Computed values

formula; symmetry; case; theory; formation energy from the elements [eV per atom]; experiment
orthorhombic GeF2 (germanium difluoride); P2_12_12_1; -; r²SCAN+D4; -2.2; formation enthalpy -157.35 kcal/mol (298 K)
tetragonal Mo5 P1 Si2; I4/mcm; spin-paired calculation; DFT-PBE; -0.4; -
LuNi2B2C; I4/mmm; -; DFT-PBEsol; -0.5; -
rhombohedral intermetallic Sr2IrAl; R3m; -; DFT-r2SCAN; -0.5; -
orthorhombic intermetallic Ca2Au2Bi; Cmmm; -; DFT-r2SCAN; -0.9; -
rhombohedral YTaC2 (yttrium tantalum carbide); R-3m; -; DFT-PBEsol; -0.6; -
K2Zn(CO3)2; C2/m; -; DFT-r2SCAN; -1.7; -
orthorhombic KYHgTe3 (potassium yttrium mercury telluride); Cmcm; -; r²SCAN+rVV10; -1.1; -
trigonal O2 Te1 Tm2; P-3m1; -; DFT-r2SCAN; -3.2; -
tetragonal InPO4 (indium phosphate); I-4; -; DFT-PBE; -1.9; -
cubic intermetallic GdNiBi; F-43m; -; DFT-r2SCAN; -0.7; -
hexagonal CdS (cadmium sulfide); P6_3/mmc; -; DFT-PBEsol; -0.5; CdS (P63mc): formation enthalpy -35.7 kcal/mol
half-Heusler LiCdAs; F-43m; -; r²SCAN+rVV10; -0.6; -
Rb3As5O9; P31m; -; SevenNet-l3i5 (machine-learned potential); -1.4; -
Na2S2O7; C2; -; DFT-r2SCAN; -1.7; Na2S2O7 (P-1): formation enthalpy -1925.1 kJ/mol, or -1.8138 eV/atom (298 K)
rhombohedral NaMo6Se8 (sodium molybdenum selenide); R-3; -; DFT-r2SCAN; -0.7; -